{"formula": "Sn2Ge3S2Te3", "sg": "Cm", "case": "-0.5% uniaxial deformation along [100]", "xc": "DFT (PBEsol)", "lowest zone-centre optic mode frequency (negative when imaginary) [cm^-1]": 31.60}
{"formula": "H2InBr5", "sg": "P1", "xc": "r2SCAN+D3(BJ)", "lowest zone-centre optic mode frequency (negative when imaginary) [cm^-1]": 24.35}